Computed values

SmZn [Pm-3m]; PBEsol, Reuss's bound at 300 K; Reuss-averaged bulk modulus at room temperature (PBEsol): 59 GPa